Computed values

barium metaniobate [C2/m, #12]
functional: r2SCAN
mh* (3° from c*): 0.96 m₀
effective mass of holes at 3° to the a-axis: 2.8 m₀
hole mass along the b-axis: 6.2 m₀

Ca₂CoPdO₅ [Cmc2₁, #36]
functional: r²SCAN+U
hole mass parallel to the c-axis: 3.8 m₀
hole eff. mass (a direction): 10 m₀
hole mass along the b-axis: 12 m₀

Na₂BeGeO₄ [P2₁/c, #14]
functional: r2SCAN
effective hole mass mh parallel to [101]: 5.2 m₀
hole mass along the b-axis: 13 m₀
hole mass mh at 20 degrees from [101̄]: 17 m₀

K₂NpGeSe₄ [P2/m, #10]
functional: r²SCAN+rVV10
hole eff. mass (a direction): 0.38 m₀
hole mass along the b-axis: 2.8 m₀

Be₃(AsO₄)₂·2H₂O [C2/c, #15]
functional: r2SCAN
hole mass along the b-axis: 2.0 m₀
mh* (6° from c*): 4.5 m₀
effective mass of holes at 6° to the a-axis: 17 m₀

CuFe2H2As2O10 [P-1]
functional: r²SCAN+U
hole effective mass at 11° from the b axis: 4.8 m₀
hole mass mh at 9 degrees from [101̄]: 12 m₀

KSc2InS4 [P-6m2]
functional: r2SCAN
hole effective mass in the ab plane: 2.1 m₀
hole mass parallel to the c-axis: 0.38 m₀

Zn₂SiS₄ [I4̄2m, #121]
functional: r2SCAN
hole effective mass in the ab plane: 1.2 m₀
hole mass parallel to the c-axis: 0.70 m₀

NiIrF6 [R-3]
functional: r²SCAN+U
hole effective mass in the ab plane: 9.3 m₀
hole mass parallel to the c-axis: 8.4 m₀

Tl3PmSe3 [P21/m]
functional: r²SCAN+rVV10
hole eff. mass (a direction): 0.32 m₀
hole mass along the b-axis: 0.34 m₀

Cu3In2(PO4)4 [P21/c]
functional: r2SCAN
hole mass mh at 11 degrees from [101]: 3.3 m₀
hole mass along the b-axis: 6.2 m₀
hole mass mh at 3 degrees from [101̄]: 16 m₀

NaSrYBr6 [P-31c]
functional: r²SCAN+rVV10
hole effective mass in the ab plane: 5.2 m₀
hole mass parallel to the c-axis: 0.83 m₀

C₂₈H₃₄ [P1̄, #2]
functional: r²SCAN+rVV10
effective hole mass mh parallel to [110]: 1.8 m₀
hole mass mh at 5 degrees from [11̄0]: 26 m₀

Th₄CmO₁₀ [I4/mmm, #139]
functional: r2SCAN
hole effective mass in the ab plane: 1.3 m₀
hole mass parallel to the c-axis: 39 m₀

Cu₂ZrTeSe₂ [C2/m, #12]
functional: r2SCAN
hole mass along the b-axis: 0.27 m₀
hole mass mh at 10 degrees from [101̄]: 2.6 m₀
mh* (29° from c*): 2.9 m₀

Na₆Ca₃P₄S₁₆ [R3m, #160]
functional: r2SCAN
hole effective mass in the ab plane: 13 m₀
hole mass parallel to the c-axis: 0.62 m₀

CaLa₂VO₆ [P2₁/c, #14]
functional: r²SCAN+U
hole mass along the b-axis: 4.0 m₀
hole mass mh at 22 degrees from [101]: 5.8 m₀
hole mass mh at 13 degrees from [101̄]: 31 m₀

chromium pentafluoride [C2/c, #15]
functional: r²SCAN+U+rVV10
hole mass along the b-axis: 10 m₀
effective mass of holes at 6° to the a-axis: 19 m₀
mh* (6° from c*): 34 m₀

Sr₃MnN₃ [Cmcm, #63]
functional: r2SCAN
hole mass parallel to the c-axis: 0.79 m₀
hole eff. mass (a direction): 1.1 m₀
hole mass along the b-axis: 12 m₀

Na₆InF₁₂ [R3̄, #148]
functional: r2SCAN
hole effective mass in the ab plane: 7.1 m₀
hole mass parallel to the c-axis: 12 m₀

Bi₃InTe₆ [Cmc2₁, #36]
functional: r²SCAN+rVV10
hole eff. mass (a direction): 0.23 m₀
hole mass parallel to the c-axis: 1.3 m₀
hole mass along the b-axis: 1.8 m₀

CaGeWO₆ [P3̄1c, #163]
functional: r2SCAN
hole effective mass in the ab plane: 5.6 m₀
hole mass parallel to the c-axis: 3.7 m₀

InWO₄ [P2₁/c, #14]
functional: r²SCAN+U
hole mass along the b-axis: 1.7 m₀
mh* (10° from c*): 2.9 m₀
effective mass of holes at 10° to the a-axis: 4.8 m₀

NaBa₂ReN₄ [P2₁/m, #11]
functional: r2SCAN
hole mass along the b-axis: 3.9 m₀
m* of holes at 18° from the c-axis: 8.5 m₀
valence-band hole effective mass at an angle of 18° to the reciprocal axis a*: 11 m₀